[r²SCAN+rVV10] monoclinic molybdenum tetrachloride (C2/m): volume of the conventional unit cell = 457.7 Å³, number of formula units Z = 4